We ran a learned potential, harmonic, at constant volume, without any electrons' part, on a structure that the potential relaxed and DFT didn't on Ti5Sn3 [P63/mcm] and found that its harmonic phonon heat capacity at 298 K calculated with a machine-learned potential is 185.6 J/(mol K). When Hf29.7Al5.8Zr3.1O35.6N25.8 glass is calculated with r²SCAN+rVV10 (remark: a learned potential made the glass), the S_vib at T = 300 K is 2.37 k_B per atom and the energy of zero-point motion is 70.7 meV/atom. We ran r2SCAN on YSc2Ag [Immm] and found that its E_above_hull is 62 meV/atom, its crystal binding energy relative to isolated atoms is 3.86 eV atom⁻¹, its DOS at EF is 1.32 per eV per atom, its bare Sommerfeld coefficient is 12.48 mJ/(mol K²) and its ρ_calc is 4.85 g/cm^3. When ScCoPt2 [P4/mmm] is calculated with r2SCAN, the E_above_hull is 62 meV/atom, the crystal binding energy relative to isolated atoms is 5.88 eV atom⁻¹, the DOS at EF is 0.34 per eV per atom, the bare Sommerfeld coefficient is 3.16 mJ/(mol K²), the ρ_calc is 13.59 g/cm^3 and the heat of formation with spin-orbit effects included is -0.831 eV atom⁻¹. We ran PBEsol on AgIn3As2Te2 [P-4m2] and found that its min. optical phonon freq. at Γ (imag. as negative) is 28.35 cm-1, its directionally averaged linear coefficient of thermal expansion (CTE) at 300 K is 5.183 10⁻⁶/K, its Grüneisen parameter at 300 K is 0.589, its Cp at 300 K is 193.12 J/(mol K) and its third-law entropy at 298.15 K is 345.68 J/(mol K). When TiAg5 [P4/mmm] is calculated with PBEsol+DMFT, the linear specific heat coefficient γ is 14.802 mJ/(mol K²). When CaYPd2 [P4/mmm] is calculated with r2SCAN, the E_above_hull is 26 meV/atom, the crystal binding energy relative to isolated atoms is 4.38 eV atom⁻¹, the DOS at EF is 0.46 per eV per atom, the bare Sommerfeld coefficient is 4.32 mJ/(mol K²) and the ρ_calc is 6.66 g/cm^3. When TiTaSe [P4/nmm] is calculated with PBEsol+DMFT, the linear specific heat coefficient γ is 4.485 mJ/(mol K²). When Ba2SrSi6 [R-3] is calculated with PET-OMAD-S (machine-learned potential), the directionally averaged linear coefficient of thermal expansion (CTE) at 300 K is 8.209 10⁻⁶/K, the Grüneisen parameter at 300 K is 0.792, the Cp at 300 K is 205.47 J/(mol K) and the third-law entropy at 298.15 K is 280.80 J/(mol K). In experiments on Be3N2 (Ia-3), the standard entropy is 8.2 cal/(mol K) (α, 298 K). When Be3N2 [Ia-3] is calculated with r2SCAN, the S_vib(50 K) is 0.0 J/(mol K), the S_vib(100 K) is 1.5 J/(mol K), the S_vib(200 K) is 13.0 J/(mol K), the S_vib(298 K) is 32.0 J/(mol K), the S_vib(600 K) is 91.0 J/(mol K) and the S_vib(1000 K) is 147.0 J/(mol K). We ran r2SCAN on Mg3ZrCo8 [P3m1] and found that its E_above_hull is 11 meV/atom, its crystal binding energy relative to isolated atoms is 4.12 eV atom⁻¹, its DOS at EF is 0.78 per eV per atom, its bare Sommerfeld coefficient is 22.2 mJ/(mol K²) and its ρ_calc is 6.57 g/cm^3. We ran PBEsol+DMFT on YPd6Sb [P4/mmm] and found that its linear specific heat coefficient γ is 11.968 mJ/(mol K²).